First-principles data

Q: What does DFT-r2SCAN give for cobalt-phosphorus glass (89 at.% Co and 11 at.% P) (remark: a learned potential made the glass; some cells are partly ordered)?
A: The vibrational entropy at 300 K is 3.50 k_B per atom and the zero-point energy is 38.1 meV/atom.

Q: What does r²SCAN+rVV10 give for Ga$_{2}$Se$_{2}$S [I4$_{1}$md]?
A: The isochoric heat capacity (50 K) is 40.0 J/(mol K), the isochoric heat capacity (100 K) is 75.5 J/(mol K), the isochoric heat capacity (200 K) is 106.0 J/(mol K), the isochoric heat capacity (298 K) is 115.5 J/(mol K), the isochoric heat capacity (600 K) is 122.0 J/(mol K) and the isochoric heat capacity (1000 K) is 124.0 J/(mol K).

Q: What does DFT-r2SCAN give for SrAu2Zn9 [I41/amd]?
A: The energy above hull is 13 meV/atom, the cohesive energy is 2.12 eV/atom, the states at Fermi level is 0.31 per eV per atom, the unenhanced Sommerfeld coefficient is 8.6 mJ/(mol K²), the density is 8.86 g/cm³ and the formation energy with spin-orbit coupling is -0.305 eV/atom.

Task: estimate the r²SCAN+U result for CuNi$_{2}$(PO$_{4}$)$_{2}$ [P2$_{1}$/c].
Answer: isochoric heat capacity (50 K) 26 J/(mol K), isochoric heat capacity (100 K) 83 J/(mol K), isochoric heat capacity (200 K) 166 J/(mol K), isochoric heat capacity (298 K) 216 J/(mol K), isochoric heat capacity (600 K) 283 J/(mol K) and isochoric heat capacity (1000 K) 308 J/(mol K)

Task: estimate the PBEsol+DMFT result for Ti$_{2}$NbIn (110) [Fm-3m] (slab thickness = 4.6 Å).
Answer: electronic heat capacity coefficient γ 10.316 mJ/(mol K²)

Task: estimate the r²SCAN+rVV10 result for SeS (selenium monosulfide) [P1].
Answer: isochoric heat capacity (50 K) 18.2 J/(mol K), isochoric heat capacity (100 K) 30.6 J/(mol K), isochoric heat capacity (200 K) 42.0 J/(mol K), isochoric heat capacity (298 K) 45.8 J/(mol K), isochoric heat capacity (600 K) 48.8 J/(mol K) and isochoric heat capacity (1000 K) 49.4 J/(mol K)

Q: What does DFT-r2SCAN give for SrGd$_{2}$O$_{4}$ [Pnma]?
A: The isochoric heat capacity (50 K) is 32.2 J/(mol K), the isochoric heat capacity (100 K) is 77.0 J/(mol K), the isochoric heat capacity (200 K) is 128.1 J/(mol K), the isochoric heat capacity (298 K) is 149.8 J/(mol K), the isochoric heat capacity (600 K) is 167.3 J/(mol K) and the isochoric heat capacity (1000 K) is 172.2 J/(mol K).

Q: What does DFT-r2SCAN give for Mg$_{4}$As$_{2}$O [I4/mmm]?
A: The isochoric heat capacity (50 K) is 33.6 J/(mol K), the isochoric heat capacity (100 K) is 87.5 J/(mol K), the isochoric heat capacity (200 K) is 137.2 J/(mol K), the isochoric heat capacity (298 K) is 154.7 J/(mol K), the isochoric heat capacity (600 K) is 169.4 J/(mol K) and the isochoric heat capacity (1000 K) is 172.9 J/(mol K).

Q: What does DFT-r2SCAN give for NbBO4 [I41/amd]?
A: The vibrational entropy (50 K) is 1.2 J/(mol K), the vibrational entropy (100 K) is 9.0 J/(mol K), the vibrational entropy (200 K) is 36.6 J/(mol K), the vibrational entropy (298 K) is 66.0 J/(mol K), the vibrational entropy (600 K) is 143.4 J/(mol K) and the vibrational entropy (1000 K) is 212.4 J/(mol K).

Q: What does DFT-r2SCAN give for SrZn$_{2}$InAl [I4mm]?
A: The energy above hull is 78 meV/atom, the cohesive energy is 2.45 eV/atom, the states at Fermi level is 0.35 per eV per atom, the unenhanced Sommerfeld coefficient is 4.10 mJ/(mol K²) and the density is 5.31 g/cm³.

Task: estimate the PBEsol+DMFT result for IrRhAl$_{4}$ (010) [C2/m] (slab thickness = 5.4 Å).
Answer: electronic heat capacity coefficient γ 9.324 mJ/(mol K²)

Q: What does DFT-r2SCAN give for Y$_{8}$RuGa$_{2}$ [C2/m]?
A: The energy above hull is 76 meV/atom, the cohesive energy is 4.41 eV/atom, the states at Fermi level is 0.65 per eV per atom, the unenhanced Sommerfeld coefficient is 16.9 mJ/(mol K²) and the density is 5.37 g/cm³.

Task: estimate the PBEsol+DMFT result for Fe$_{2}$B (iron hemiboride) [I4/mcm].
Answer: electronic heat capacity coefficient γ 35.49 mJ/(mol K²)
When Fe2B (I4/mcm) is measured, the Sommerfeld coefficient is 10.641 mJ/(mol K²).

Task: estimate the DFT-r2SCAN result for MgPt$_{6}$Al$_{5}$ [C2/m].
Answer: energy above hull 78 meV/atom, cohesive energy 5.48 eV/atom, states at Fermi level 0.27 per eV per atom, unenhanced Sommerfeld coefficient 7.6 mJ/(mol K²), density 12.61 g/cm³ and formation energy with spin-orbit coupling -0.972 eV/atom

Task: estimate the DFT-r2SCAN result for CaZn$_{4}$Ge$_{2}$ [P2/m].
Answer: energy above hull 58 meV/atom, cohesive energy 2.49 eV/atom, states at Fermi level 0.20 per eV per atom, unenhanced Sommerfeld coefficient 3.29 mJ/(mol K²) and density 5.99 g/cm³

Task: estimate the PBEsol+DMFT result for Pd4Pt2AlIn [I4/mmm].
Answer: electronic heat capacity coefficient γ 11.728 mJ/(mol K²)

Q: What does DFT-r2SCAN give for W2Be17 [R-3m]?
A: The energy above hull is 26 meV/atom, the cohesive energy is 4.34 eV/atom, the states at Fermi level is 0.27 per eV per atom, the unenhanced Sommerfeld coefficient is 12.2 mJ/(mol K²), the density is 5.38 g/cm³ and the formation energy with spin-orbit coupling is -0.099 eV/atom.

Task: estimate the DFT-r2SCAN result for AlAs [P42/mnm].
Answer: lowest optical phonon at the zone centre (negative if imaginary) 22.83 cm⁻¹, mean linear thermal expansion coefficient at 300 K 3.950 10⁻⁶/K, heat capacity at constant pressure at 300 K 44.14 J/(mol K) and entropy at 298.15 K 54.46 J/(mol K)
Measurements on AlAs (F-43m) find a heat capacity of 46 J/(mol K) (single crystal) and a standard entropy of 60.25 J/(mol K) (298.15 K). Measurements on AlAs (sphalerite, F-43m) find a linear thermal expansion coefficient of 5.2 10⁻⁶/K (300 to 1100 K, mean, from lattice parameter data).

Q: What does DFT-r2SCAN give for YAg$_{2}$Al$_{2}$ [I4/mmm]?
A: The energy above hull is 85 meV/atom, the cohesive energy is 3.72 eV/atom, the states at Fermi level is 0.44 per eV per atom, the unenhanced Sommerfeld coefficient is 5.20 mJ/(mol K²) and the density is 5.96 g/cm³.

Task: estimate the DFT-r2SCAN result for FeON [I4/mmm].
Answer: vibrational entropy (50 K) 2.7 J/(mol K), vibrational entropy (100 K) 12.6 J/(mol K), vibrational entropy (200 K) 37.8 J/(mol K), vibrational entropy (298 K) 59.4 J/(mol K), vibrational entropy (600 K) 104.4 J/(mol K) and vibrational entropy (1000 K) 140.1 J/(mol K)

Q: What does PBEsol+DMFT give for a (001) surface slab of VPt$_{3}$ (~9 Å thick ({0001} of the parent hexagonal lattice))?
A: The electronic heat capacity coefficient γ is 13.884 mJ/(mol K²).

Task: estimate the PBEsol+DMFT result for Nb$_{2}$FeIr [P4/mmm].
Answer: electronic heat capacity coefficient γ 19.872 mJ/(mol K²)

Task: estimate the PBEsol+DMFT result for Nb$_{3}$V$_{3}$GeSi$_{2}$ [P-62m].
Answer: electronic heat capacity coefficient γ 45.558 mJ/(mol K²)

Q: What does r²SCAN+rVV10 give for Ca3Mg2Sb4 [C2/m]?
A: The energy above hull is 50 meV/atom, the cohesive energy is 3.31 eV/atom, the states at Fermi level is 0.12 per eV per atom, the unenhanced Sommerfeld coefficient is 2.61 mJ/(mol K²), the density is 4.22 g/cm³ and the formation energy with spin-orbit coupling is -0.925 eV/atom.